Calculated properties

[DFT (PBEsol)] Be1 Pb4 S1 Se4 (R3m): conventional cell volume (hexagonal axes, Z = 3) = 920.8 Å³
[HSE06 hybrid DFT] Cu2 S1 Se2 Si1 (Cmc2₁): conventional cell volume = 475.9 Å³, number of formula units Z = 4, volume per atom = 19.83 Å³
[PET-OMat-S (machine-learned potential)] Zr3HfCu2 (P4/mmm): volume of the unit cell = 114.9 Å³, number of formula units Z = 1, volume per atom = 19.14 Å³
[r2SCAN meta-GGA] Cd2 Mg1 Se4 Zn1 (P1): cell volume V = 425.1 Å³, number of formula units Z = 2